First-principles data

Co2Ni3In (P2_1/m, #11) by DFT (r2SCAN) → volume of the unit cell 597.6 Å³, number of formula units Z 8
Ta2Ti3Nb4 (Fmmm) by hybrid DFT (HSE06) → volume of the unit cell 636.0 Å³, number of formula units Z 4, volume per atom 17.67 Å³